compound; symmetry; system; functional; result; experiment
Gd3MgH8 (gadolinium magnesium hydride); Pm-3m; -; r2SCAN; "calculated density 6.08 g/cm^3; formation energy ΔEcp relative to the most competing phases 41 meV per atom; cohesive energy per atom 3.30 eV atom⁻¹; density of states at the Fermi energy 0.15 per eV per atom"; -
tetragonal spinel copper manganite; -; -; r2SCAN+U; "calculated density 5.34 g/cm^3; density of states at the Fermi energy 0.31 per eV per atom"; CuMn2O4 (Fd-3m): density = 5270 kg/m³, or 5.27 g/cm³
TbMgNiH4 (terbium magnesium nickel hydride); P2_13; -; r2SCAN; "calculated density 5.60 g/cm^3; formation energy ΔEcp relative to the most competing phases 110 meV per atom; density of states at the Fermi energy 0.29 per eV per atom"; -
Cs3CdBr5 (cesium cadmium bromide); I4/mcm; -; PBE; "calculated density 3.84 g/cm^3; formation energy ΔEcp relative to the most competing phases 4 meV per atom; cohesive energy per atom 2.62 eV atom⁻¹"; -
Tb2Ir3Cu intermetallic; R-3m; -; r2SCAN; "calculated density 15.28 g/cm^3; formation energy ΔEcp relative to the most competing phases 17 meV per atom; density of states at the Fermi energy 0.70 per eV per atom"; -
NaTl3Cl4 (sodium thallium chloride); Pm-3m; -; r2SCAN+rVV10; "calculated density 5.28 g/cm^3; formation energy ΔEcp relative to the most competing phases 82 meV per atom; cohesive energy per atom 3.05 eV atom⁻¹"; -
DyMoB4 (dysprosium molybdenum boride); Pbam; -; r2SCAN; "calculated density 7.92 g/cm^3; formation energy ΔEcp relative to the most competing phases -42 meV per atom"; -
MnNi8Sb (manganese nickel antimonide); I4_1/a; -; PBE; "calculated density 9.02 g/cm^3; cohesive energy per atom 4.52 eV atom⁻¹; density of states at the Fermi energy 1.15 per eV per atom"; -
CaAgN; P4/mmm; -; r2SCAN; "calculated density 5.23 g/cm^3; cohesive energy per atom 3.60 eV atom⁻¹; density of states at the Fermi energy 0.205 per eV per atom"; -
AgFeS2O8; C2/m; -; PBEsol; "calculated density 3.852 g/cm^3; mean nearest-neighbour distance 1.582 Å; lattice parameter along the a axis 8.147 Å; b 5.211 Å; c 7.232 Å; conventional unit cell angle β 92.34 °"; -
K2Sr2PbO5 (potassium strontium lead oxide); C2/m; -; r2SCAN; "calculated density 5.42 g/cm^3; cohesive energy per atom 4.22 eV atom⁻¹"; -
Co2La2O3S2; I4/mmm; -; r2SCAN; calculated density 5.88 g/cm^3; -
Na3AlH6; Fm-3m; -; r2SCAN; "calculated density 1.49 g/cm^3; formation energy ΔEcp relative to the most competing phases 34 meV per atom; cohesive energy per atom 2.31 eV atom⁻¹"; Na3AlH6 (P21/c): density = 1.45 g/cm³
HfMoC2 (hafnium molybdenum carbide); R-3m; -; r2SCAN; "calculated density 10.98 g/cm^3; formation energy ΔEcp relative to the most competing phases 96 meV per atom; density of states at the Fermi energy 0.30 per eV per atom"; -
BeCa2I4Br2; Cm; -; r2SCAN+rVV10; "calculated density 3.98 g/cm^3; cohesive energy per atom 3.42 eV atom⁻¹"; -
Pb2HgBr6 (lead mercury bromide); P-1; -; rev-vdW-DF2; calculated density 6.09 g/cm^3; -
MgBe2Se3 (magnesium beryllium selenide); Cmc2_1; -; r2SCAN+rVV10; "calculated density 3.93 g/cm^3; formation energy ΔEcp relative to the most competing phases 39 meV per atom; cohesive energy per atom 4.03 eV atom⁻¹"; -
Cr12BeGeO21; P-1; -; r2SCAN+U; "calculated density 5.12 g/cm^3; formation energy ΔEcp relative to the most competing phases 67 meV per atom"; -
Rb2HfO3 (rubidium hafnium oxide); C2/m; -; r2SCAN+rVV10; "calculated density 6.64 g/cm^3; formation energy ΔEcp relative to the most competing phases 85 meV per atom; cohesive energy per atom 5.48 eV atom⁻¹"; -
Ba2Ru2AuB2; I4/mmm; -; PBEsol; "calculated density 7.87 g/cm^3; density of states at the Fermi energy 0.93 per eV per atom"; -
Pb3O2(CO3); Cmc21; -; r2SCAN+rVV10; "calculated density 8.18 g/cm^3; formation energy ΔEcp relative to the most competing phases 21 meV per atom; cohesive energy per atom 4.88 eV atom⁻¹"; -
AlCoYLaO6; P-1; without spin polarization; r2SCAN+U; calculated density 6.41 g/cm^3; -
AlV2O4 (aluminum vanadium oxide); Fd-3m; -; PBE; "calculated density 4.51 g/cm^3; formation energy ΔEcp relative to the most competing phases 40 meV per atom; cohesive energy per atom 6.22 eV atom⁻¹; density of states at the Fermi energy 0.41 per eV per atom"; -
B2AsP; Pna2_1; -; r2SCAN+rVV10; "calculated density 4.21 g/cm^3; formation energy ΔEcp relative to the most competing phases 20 meV per atom; cohesive energy per atom 5.09 eV atom⁻¹"; -
Li3Pd8Pb5 intermetallic; Pm-3m; -; r2SCAN+rVV10; "calculated density 11.33 g/cm^3; formation energy ΔEcp relative to the most competing phases 54 meV per atom; cohesive energy per atom 3.83 eV atom⁻¹; density of states at the Fermi energy 0.40 per eV per atom"; -
SrCuSi; P63/mmc; -; r2SCAN; "calculated density 4.39 g/cm^3; cohesive energy per atom 3.84 eV atom⁻¹; density of states at the Fermi energy 0.63 per eV per atom"; -
Sr3TeS2; C2/m; -; r2SCAN; "calculated density 4.08 g/cm^3; formation energy ΔEcp relative to the most competing phases 48 meV per atom; cohesive energy per atom 4.54 eV atom⁻¹"; -
Mn2RuRh intermetallic; Fm-3m; -; r2SCAN; "calculated density 9.56 g/cm^3; cohesive energy per atom 4.80 eV atom⁻¹; density of states at the Fermi energy 0.60 per eV per atom"; -
TiIr5PtSn; P4/mmm; -; r2SCAN; "calculated density 18.32 g/cm^3; formation energy ΔEcp relative to the most competing phases 80 meV per atom; cohesive energy per atom 6.63 eV atom⁻¹; density of states at the Fermi energy 0.61 per eV per atom"; -
ZrNbB2P; P3m1; -; r2SCAN; "calculated density 6.27 g/cm^3; cohesive energy per atom 6.61 eV atom⁻¹; density of states at the Fermi energy 0.142 per eV per atom"; -
Au5In intermetallic; P6_322; -; r2SCAN; "calculated density 16.85 g/cm^3; formation energy ΔEcp relative to the most competing phases -2 meV per atom; cohesive energy per atom 3.35 eV atom⁻¹; density of states at the Fermi energy 0.28 per eV per atom"; -
HoAu3; Pmmn; -; PBE; "calculated density 15.72 g/cm^3; formation energy ΔEcp relative to the most competing phases -22 meV per atom; density of states at the Fermi energy 0.34 per eV per atom"; -